Simulation summary

NbV4Mn5 (P4/mmm) / DFT-r2SCAN / Nb 4d projected DOS at the Fermi level (states/eV per Nb atom): 0.35 / V 3d projected DOS at the Fermi level (states/eV per V atom): 0.58 / Mn 3d projected DOS at the Fermi level (states/eV per Mn atom): 0.28